## Hg$_{4}$CdSe$_{2}$Te$_{3}$ in Imm2
HSE06 results
unit cell volume (20 atoms): 656.7 Å³

## InAl$_{3}$N$_{3}$P in Cm
MS-PBEl results
volume of the conventional unit cell (16 atoms): 247.3 Å³

## Si$_{3}$Ge$_{2}$Sn in P3m1
SCAN+rVV10 results
cell volume V (Z = 1): 137.0 Å³
volume per atom: 22.84 Å³

## B2 ScAl in Pm-3m
LDA results
unit-cell volume: 36.29 Å³
number of formula units Z: 1

## K2NiF4-type Sr$_{2}$TiO$_{4}$
HSE06 results
unit cell volume (Z = 2): 189.0 Å³

## Ba$_{2}$AgAsS in P6$_{3}$/mmc
r2SCAN+rVV10 results
unit cell volume (10 atoms): 294.8 Å³

## HgCdTe$_{2}$ in C2/m
r2SCAN results
cell volume V: 253.8 Å³
number of formula units Z: 2

## ScRu3Pd3P4 in P-6
r2SCAN results
unit cell volume: 157.5 Å³
number of formula units Z: 1

## orthorhombic SrZrO$_{3}$ in Pnma
B3LYP results
conventional cell volume: 282.8 Å³
number of atoms in the cell: 20

## CaLa$_{2}$As$_{2}$ in P4/mbm
r2SCAN+D3(BJ) results
cell volume V: 274.1 Å³
number of formula units Z: 2

## Ba$_{3}$B$_{2}$As$_{4}$ in P2$_{1}$2$_{1}$2$_{1}$
PBEsol results
unit cell volume (Z = 4): 1086 Å³

## CuAuTe$_{2}$ in R$\bar{3}$m
PET-OMat-S (machine-learned potential) results
cell volume V (hexagonal axes): 270.1 Å³
number of formula units Z: 3